Computed values

Crystal & Symmetry & Theory & Result \\
\hline
rhombohedral B2NAs & R3m, No. 160 & PBE & unit cell volume (hexagonal axes) 119.2 Å³; number of formula units Z 3 \\
C8H14Cl2Cu2N4S2 & P21/c & r²SCAN+rVV10 & volume of the conventional unit cell 718.1 Å³; number of formula units Z 2 \\
hexagonal TaZrS4 & P-6m2, No. 187 & PBE+D3(BJ) & cell volume 120.5 Å³; number of formula units Z 1; volume per atom 20.08 Å³ \\
tetragonal Nb5Se4 & I4/m, No. 87 & PBEsol & volume of the conventional unit cell 330.7 Å³; number of formula units Z 2 \\
monoclinic Mn2VO5 & Cc, No. 9 & r²SCAN+U & unit cell volume 331.5 Å³; number of atoms in the cell 32 \\
orthorhombic Ti2Zn2Sn & Cmmm, No. 65 & HSE03 & unit cell volume (10 atoms) 166.7 Å³ \\
orthorhombic Nb3B4 & Immm, No. 71 & PBEsol & volume of the conventional unit cell (Z = 2) 144.1 Å³; volume per atom 10.29 Å³ \\
Ba3Bi2FeO9 & P-3m1 & r²SCAN+U & cell volume 223.9 Å³; number of formula units Z 1; volume per atom 14.93 Å³ \\
BaSrHf2O6 & Pmm2 & PBEsol & volume of the conventional unit cell (10 atoms) 141.2 Å³ \\
trigonal TlMgPuBr6 & P-31c, No. 163 & r²SCAN+U & volume of the unit cell (Z = 2) 648.7 Å³ \\
monoclinic Hf5MoN6 & C2/m, No. 12 & PBEsol & unit cell volume 267.8 Å³; number of atoms in the cell 24 \\
monoclinic Li3Sn2Cl7 & Cm, No. 8 & PBEsol & volume of the conventional unit cell 505.0 Å³; number of formula units Z 2 \\